Calculated properties

r²SCAN+rVV10 predicts that Sb-Te-As glass (39 at.% Te and 22 at.% As, balance Sb) (remark: a learned potential made the glass) has a harmonic phonon specific heat at 500 K of 0.217 J g⁻¹ K⁻¹ and a harmonic phonon specific heat at 600 K of 0.218 J g⁻¹ K⁻¹.

r²SCAN+rVV10 gives SiN0.613 glass (2.305 g/cm3) (remark: a learned potential made the glass) a harmonic phonon specific heat at 500 K of 0.917 J g⁻¹ K⁻¹ and a harmonic phonon specific heat at 600 K of 0.965 J g⁻¹ K⁻¹.

r²SCAN+rVV10 gives zirconium titanium niobium oxide glass (Zr0.5Ti0.39Nb0.11O2.055) (remark: a learned potential made the glass) a harmonic phonon specific heat at 100 K of 0.194 J g⁻¹ K⁻¹, a harmonic phonon specific heat at 150 K of 0.312 J g⁻¹ K⁻¹, a harmonic phonon specific heat at 200 K of 0.405 J g⁻¹ K⁻¹, a harmonic phonon specific heat at 250 K of 0.474 J g⁻¹ K⁻¹, a harmonic phonon specific heat at room temperature of 0.525 J g⁻¹ K⁻¹ and a harmonic phonon specific heat at 400 K of 0.590 J g⁻¹ K⁻¹.

r²SCAN+rVV10 gives titanium tantalum oxide glass (Ti0.55Ta0.45O2.225) (remark: a learned potential made the glass) a harmonic phonon specific heat at 500 K of 0.491 J g⁻¹ K⁻¹ and a harmonic phonon specific heat at 600 K of 0.510 J g⁻¹ K⁻¹.

r²SCAN+rVV10 gives SiYON glass (23.7 at.% Si, 15.1 at.% Y, 43.4 at.% O and 17.7 at.% N) (remark: a learned potential made the glass) a harmonic phonon specific heat at 500 K of 0.698 J g⁻¹ K⁻¹ and a harmonic phonon specific heat at 600 K of 0.735 J g⁻¹ K⁻¹.

r²SCAN+rVV10 predicts that LiTaO3 glass (remark: a learned potential made the glass) has a harmonic phonon specific heat at 100 K of 0.157 J g⁻¹ K⁻¹, a harmonic phonon specific heat at 150 K of 0.239 J g⁻¹ K⁻¹, a harmonic phonon specific heat at 200 K of 0.305 J g⁻¹ K⁻¹, a harmonic phonon specific heat at 250 K of 0.354 J g⁻¹ K⁻¹, a harmonic phonon specific heat at room temperature of 0.390 J g⁻¹ K⁻¹ and a harmonic phonon specific heat at 400 K of 0.438 J g⁻¹ K⁻¹.

r²SCAN+rVV10 gives amorphous Al82Si18 oxide (remark: a learned potential made the glass) a harmonic phonon specific heat at 500 K of 1.01 J g⁻¹ K⁻¹ and a harmonic phonon specific heat at 600 K of 1.06 J g⁻¹ K⁻¹.

r²SCAN+rVV10 gives amorphous Sb48Se52 (remark: a learned potential made the glass) a harmonic phonon specific heat at 100 K of 0.196 J g⁻¹ K⁻¹, a harmonic phonon specific heat at 150 K of 0.222 J g⁻¹ K⁻¹, a harmonic phonon specific heat at 200 K of 0.234 J g⁻¹ K⁻¹, a harmonic phonon specific heat at 250 K of 0.239 J g⁻¹ K⁻¹, a harmonic phonon specific heat at room temperature of 0.243 J g⁻¹ K⁻¹ and a harmonic phonon specific heat at 400 K of 0.246 J g⁻¹ K⁻¹.

r²SCAN+rVV10 gives Se-Ge-Sb-Si glass (29 at.% Ge, 19 at.% Sb and 13 at.% Si, balance Se) (remark: a learned potential made the glass) a harmonic phonon specific heat at 100 K of 0.208 J g⁻¹ K⁻¹, a harmonic phonon specific heat at 150 K of 0.251 J g⁻¹ K⁻¹, a harmonic phonon specific heat at 200 K of 0.274 J g⁻¹ K⁻¹, a harmonic phonon specific heat at 250 K of 0.287 J g⁻¹ K⁻¹, a harmonic phonon specific heat at room temperature of 0.295 J g⁻¹ K⁻¹ and a harmonic phonon specific heat at 400 K of 0.304 J g⁻¹ K⁻¹.

r²SCAN+rVV10 gives Se-Ge-Sb-S glass (24 at.% Ge, 19 at.% Sb and 13 at.% S, balance Se) (remark: a learned potential made the glass) a harmonic phonon specific heat at 100 K of 0.215 J g⁻¹ K⁻¹, a harmonic phonon specific heat at 150 K of 0.257 J g⁻¹ K⁻¹, a harmonic phonon specific heat at 200 K of 0.278 J g⁻¹ K⁻¹, a harmonic phonon specific heat at 250 K of 0.290 J g⁻¹ K⁻¹, a harmonic phonon specific heat at room temperature of 0.297 J g⁻¹ K⁻¹ and a harmonic phonon specific heat at 400 K of 0.304 J g⁻¹ K⁻¹.

r²SCAN+rVV10 gives As-Te-Sn-Sb glass (30 at.% Te, 15 at.% Sn and 5 at.% Sb, balance As) (remark: a learned potential made the glass) a harmonic phonon specific heat at 100 K of 0.192 J g⁻¹ K⁻¹, a harmonic phonon specific heat at 150 K of 0.220 J g⁻¹ K⁻¹, a harmonic phonon specific heat at 200 K of 0.232 J g⁻¹ K⁻¹, a harmonic phonon specific heat at 250 K of 0.238 J g⁻¹ K⁻¹, a harmonic phonon specific heat at room temperature of 0.242 J g⁻¹ K⁻¹ and a harmonic phonon specific heat at 400 K of 0.245 J g⁻¹ K⁻¹.

r²SCAN+rVV10 predicts that Sb-Se-As glass (33 at.% Se and 21 at.% As, balance Sb) (remark: a learned potential made the glass) has a harmonic phonon specific heat at 500 K of 0.252 J g⁻¹ K⁻¹ and a harmonic phonon specific heat at 600 K of 0.253 J g⁻¹ K⁻¹.

r²SCAN+rVV10 gives amorphous Hf51Al34Si15 oxide (remark: a learned potential made the glass) a harmonic phonon specific heat at 100 K of 0.137 J g⁻¹ K⁻¹, a harmonic phonon specific heat at 150 K of 0.214 J g⁻¹ K⁻¹, a harmonic phonon specific heat at 200 K of 0.278 J g⁻¹ K⁻¹, a harmonic phonon specific heat at 250 K of 0.328 J g⁻¹ K⁻¹, a harmonic phonon specific heat at room temperature of 0.367 J g⁻¹ K⁻¹ and a harmonic phonon specific heat at 400 K of 0.420 J g⁻¹ K⁻¹.

r²SCAN+rVV10 predicts that amorphous Zr50Bi25Ti25 oxide (remark: a learned potential made the glass) has a harmonic phonon specific heat at 500 K of 0.462 J g⁻¹ K⁻¹ and a harmonic phonon specific heat at 600 K of 0.477 J g⁻¹ K⁻¹.

r²SCAN+rVV10 predicts that AlBON glass (29.6 at.% Al, 14.6 at.% B, 34.6 at.% O and 21.2 at.% N) (remark: a learned potential made the glass) has a harmonic phonon specific heat at 500 K of 1.08 J g⁻¹ K⁻¹ and a harmonic phonon specific heat at 600 K of 1.15 J g⁻¹ K⁻¹.

r2SCAN gives non-crystalline Ir-Ti-Zr (33 at.% Ti and 28 at.% Zr, balance Ir) (remark: a learned potential made the glass) a harmonic phonon specific heat at 100 K of 0.145 J g⁻¹ K⁻¹, a harmonic phonon specific heat at 150 K of 0.176 J g⁻¹ K⁻¹, a harmonic phonon specific heat at 200 K of 0.191 J g⁻¹ K⁻¹, a harmonic phonon specific heat at 250 K of 0.199 J g⁻¹ K⁻¹, a harmonic phonon specific heat at room temperature of 0.203 J g⁻¹ K⁻¹ and a harmonic phonon specific heat at 400 K of 0.208 J g⁻¹ K⁻¹.